Zn4P2BrCl (I-4)
functional: PBE0-1/3
unit cell volume: 369.9 Å³
number of formula units Z: 2
volume per atom: 23.12 Å³

Rh2SF (No. 187)
functional: DFT-PBE
unit cell volume: 64.00 Å³
number of atoms in the cell: 4

Mn4Rh4Co3IrSi4 (No. 215)
functional: PET-OMat-S (machine-learned potential)
unit cell volume (Z = 1): 202.8 Å³

CdSiN2 (No. 156)
functional: DFT-PBEsol
unit cell volume: 48.18 Å³
number of formula units Z: 1

CoPtZn2 (No. 225)
functional: DFT-r2SCAN
unit cell volume (16 atoms): 205.2 Å³

Ir2GaAs (No. 31)
functional: r2SCAN+rVV10
unit cell volume: 123.8 Å³
number of formula units Z: 2

Mo2S3Se (No. 160)
functional: GFN1-xTB (tight binding)
remark: doubtful: it relaxed to a cell whose proportions differ from the given one's by over 8%
unit cell volume (hexagonal axes): 658.3 Å³
number of formula units Z: 6
volume per atom: 18.28 Å³

K4Cr3O6Cl7 (No. 2)
functional: DFT-r2SCAN
unit cell volume: 655.6 Å³
number of formula units Z: 1